According to r²SCAN, BaAuIn$_2$ (space group Cmcm) has a minimum gold–indium bond distance d$_{min}$ of 2.84 angstrom and a minimum barium–gold bond distance d$_{min}$ of 3.48 angstrom.

At the r²SCAN level, Pd$_3$Zn$_2$In (space group P4/mmm) shows a calculated density of 10.4 g/cm3.